* Cs3AlTi2O7 (space group C2/c): r2SCAN shifted to the HSE06 gap photon energy hν at the 1 per micron onset of direct absorption 6.04 eV, calculated optical absorption onset relative to E$_g$ 0.13 eV, photon energy hν at the 10 per micron onset of direct absorption 6.18 eV, direct optical absorption coefficient α at λ = 589 nm 0.00 per μm, maximum theoretical PV efficiency for a 0.5-micrometer-thick absorber (direct absorption only) 0.0 %
* PRbZn (space group P4/nmm): r2SCAN calculated density 4.136 g/cm3, mean nearest-neighbor separation 2.788 Å, cell parameter a 4.233 Å, c lattice constant 8.148 Å, mean bond length between the Rb site and its 13 nearest neighbours 3.616 Å
* A15 AuNb$_3$, (111) in-plane biaxial strain of +1.5%: r2SCAN cell parameter a 5.237 Å, calculated density 11.01 g/cm3, mean nearest-neighbor separation 2.693 Å, distance from niobium to the closest atom in its first coordination shell 2.619 Å, longest Nb–X distance (X = first-shell neighbor) 3.283 Å, perpendicular strain ε$_⊥$ along the (111) normal -1.872 %; vs experiment: unstrained AuNb3 (A15, Pm-3n): a = 5.21 Å
* Al2O3, Cu migration by the interstitial mechanism, corundum, charge +2, unpaired electrons: 1: RPA+ on r2SCAN's orbitals (remark: this method missed its lab check) 3D migration barrier 2.24 eV
* Cd$_2$MgS$_3$ (310) (space group Cmc2$_1$), top layer Cd2MgS3, then Cd2MgS3: r2SCAN surface energy γ 0.50 J/m²
* Ga$_{13}$Ta$_5$ (space group Cmmm): r2SCAN total DOS at the Fermi energy calculated with SOC 0.24 per eV per atom
* Na$_5$P$_3$Si (space group P2$_1$/c): r2SCAN Pugh's ductility index (B/G) 1.77, longitudinal elastic wave velocity (v$_l$) 5.30 km s⁻¹, shear wave velocity 3.01 km s⁻¹, average sound velocity 3.34 km s⁻¹, Debye temperature T$_D$ 362 K, minimum lattice thermal conductivity 0.83 W m-1 K-1
* Ag$_3$RhSc$_4$ (space group P4/mmm): r2SCAN shear modulus of elasticity 29.5 GPa, Young's modulus E 80.5 GPa, Poisson ratio 0.37, calculated density 6.61 g/cm3, modulus of hydrostatic compression 100 GPa, elastic anisotropy (universal index) 1.4
* CsPF$_6$ (caesium hexafluorophosphate) (space group R$\bar{3}$m): r2SCAN in-plane (ab) hole effective mass 14 mₑ, hole eff. mass (c direction) 8.8 mₑ
* tetragonal Ga$_2$AsP(112) [zincblende (110)]/rhombohedral MoS$_2$(0001) interface: r2SCAN+rVV10 with HSE06 band edges valence band offset E$_v$(Ga$_2$AsP) − E$_v$(MoS$_2$) 0.23 eV, conduction band offset E$_c$(Ga$_2$AsP) − E$_c$(MoS$_2$) 0.58 eV
* MgO$_8$V$_4$ (space group C2): r2SCAN+U conduction-band effective mass 5.20 mₑ
* DyBr$_3$ (dysprosium(III) bromide) (space group C2/m): r2SCAN+rVV10 (remark: 4f levels left out) energy above the convex hull 0.0 meV per atom, calculated density 4.88 g/cm3; vs experiment: DyBr3 (FeCl3 type, R-3): density = 4.78 g/cm³
* ScZr2Ni4Si4 (space group Immm): r2SCAN Sc 3d partial density of states at the Fermi level per eV per Sc atom 0.94, Zr 4d partial density of states at the Fermi level per eV per Zr atom 0.50, Ni 3d partial density of states at the Fermi level per eV per Ni atom 0.71, Si 3p partial density of states at the Fermi level per eV per Si atom 0.28
* PdP2O7 (space group P21/c), at 300 K: r2SCAN phonon frequency below which 50% of the heat is carried for a grain size of 100 nm 75 cm-1, phonon frequency below which 90% of the heat is carried for a grain size of 100 nm 216 cm-1
* AgGa$_2$InLa (space group Imm2): PET-OMAD-S (machine-learned potential) bulk modulus K 71 GPa
* In$_2$Se$_4$Sn (space group C2/m): r2SCAN+rVV10 EFG tensor eigenvalue V$_{zz}$ for In -4.12 ×10²¹ V/m², η$_Q$(In) 0.52, absolute value of eQV_zz/h at the indium nucleus 76.9 MHz, highest pure quadrupole resonance frequency of indium 12.5 MHz, EFG tensor eigenvalue V$_{zz}$ for Sn 3.19 ×10²¹ V/m², η$_Q$(Sn) 0.48